Computed values

At the HSE06 hybrid DFT level, NiSr2F6 (space group P-3m1) (remark: another spin order may be lower) shows a total spin moment of 2.00 μB/formula unit. According to r2SCAN meta-GGA, TcLi2Cl6 (space group C2/m) has a total spin moment of 0.00 μB/formula unit. According to r²SCAN+rVV10, Pb2CdZnBr8 (space group I-4) has a magnetic moment of 0.00 μB/formula unit. At the r2SCAN meta-GGA level, InV2 (space group I4/mmm) shows a net moment of 0.00 μB per formula unit. At the r²SCAN+rVV10 level, PdCoTi4 (space group P4/mmm) (remark: the magnetic order is undecided) shows a net magnetic moment of 0.57 μB per formula unit. At the TM level, Zr6Cr3Ir2Pt (space group Cmmm) (remark: another spin order may be lower) shows a total magnetic moment of 2.84 μB/formula unit. At the r²SCAN+rVV10 level, Sn2Au (space group Pa-3) shows a net magnetic moment per formula unit of 0.00 μB. According to r²SCAN+D4, claudetite I (As2O3) has a net magnetic moment of 0.00 μB/formula unit. According to r²SCAN+rVV10, Be2(BO3)(NO3) (space group Ama2) has a net magnetic moment of 0.00 μB per formula unit. According to r2SCAN meta-GGA, Sc16AlGe15O56 (space group R-3m) (remark: the magnetic order is undecided) has a net moment of 0.74 μB/formula unit. According to r2SCAN meta-GGA, W2Ta (space group Fmmm) has a total spin moment of 0.00 μB/formula unit. According to r2SCAN meta-GGA, BeZn3S4 (space group R3m) has a total spin moment per formula unit of 0.00 μB. At the r2SCAN meta-GGA level, Sr2ZnPtO6 (space group P21/c) shows a magnetic moment per formula unit of 2.0 μB. At the r2SCAN meta-GGA level, Al8Cu4Gd (space group I4/mmm) shows a magnetic moment of 0.00 μB per formula unit. According to r2SCAN meta-GGA, LiScRh4Ga2 (space group R-3m) has a magnetic moment of 0.00 μB per formula unit. At the r²SCAN+rVV10 level, CuSeO4·5H2O (space group P-1) shows a magnetic moment per formula unit of 1.00 μB. At the r2SCAN meta-GGA level, double perovskite OsScSr2O6 shows a net moment of 0.00 μB per formula unit. At the GGA-PBE level, wurtzite MnO (space group P63mc) shows a net magnetic moment of 0.00 μB/formula unit. At the BLYP level, MgNiO2 (space group P4/mmm) (remark: other calculations of this phase find no net moment) shows a net magnetic moment of 1.70 μB/formula unit. At the r2SCAN meta-GGA level, Ni2MnVSb2 (space group P-4m2) shows a net magnetic moment of 6.0 μB/formula unit. According to r²SCAN+D3, Ca(OH)Cl·5H2O (space group P1) has a magnetic moment of 0.00 μB/formula unit. At the r2SCAN meta-GGA level, LuLi3Br6 (space group C2) shows a magnetic moment of 0.00 μB per formula unit. According to r2SCAN meta-GGA, Fe8MnTa6TiSb8 (space group F-43m) has a net moment of 1.00 μB per formula unit. According to r2SCAN meta-GGA, Ir2OsTi2Ge2 (space group F-43m) has a total magnetic moment of 0.00 μB per formula unit. At the r2SCAN meta-GGA level, CoWSi (space group Pnma) shows a magnetic moment of 0.00 μB/formula unit. According to r²SCAN+rVV10, MoNaAs (space group P63/m) has a magnetic moment of 0.00 μB/formula unit. According to r²SCAN+rVV10, NiF2 (space group R-3m) (remark: the magnetic order is undecided) has a net moment per formula unit of 0.00 μB. At the HSE06 hybrid DFT level, Al5Fe2Ti (space group I4/mmm) shows a magnetic moment per formula unit of 5.06 μB. According to r2SCAN meta-GGA, NiAgSb2 (space group P-3m1) has a net moment of 0.00 μB/formula unit. According to GGA-PBE, NiMnFe (space group Fmm2) has a total magnetic moment per formula unit of 0.00 μB. According to GGA-PBEsol, MnW3 (space group R-3m) (remark: another spin order may be lower) has a net magnetic moment per formula unit of 1.20 μB. At the r2SCAN meta-GGA level, RuTlF6 (space group R-3m) shows a magnetic moment of 0.00 μB per formula unit.